Formula & Symmetry & Functional & Electronic permittivity by independent particles on HSE06's bands & Absorption coefficient at 193 nm on HSE06's bands [per μm] \\
\hline
MgCr₂Se₄ & Fd3̄m, cubic & HSE06 with independent particles & 7.52 & 93.30 \\